Calculated properties

Compound & Symmetry & Theory & HSE06+SOC band gap [eV] & VBM spin splitting (HSE06) [meV] & HSE06 valence-band-edge Rashba constant [eV Å] & HSE06 VB-edge uniaxial spin fraction [%] & Overall uniaxial spin fraction at the valence band maximum in HSE06 [%] & Conduction-band Δ$_{SO}$ (HSE06+SOC) [eV] \\
\hline
Tl$_{2}$PbGeI$_{6}$ & R3 & HSE06 with spin-orbit coupling & 1.27 & 16 & 0.57 & 50 & 50 & 0.905 \\